DFT results

At the r2SCAN level, Sn2Ge5Pb [P3m1, No. 156] shows a unit cell volume of 223.3 Å³ and a number of atoms in the cell of 8.
According to PBEsol, Zr2Nb2Ge3 [C2/m, No. 12] has a unit cell volume of 252.0 Å³, a number of atoms in the cell of 14 and a volume per atom of 18.00 Å³.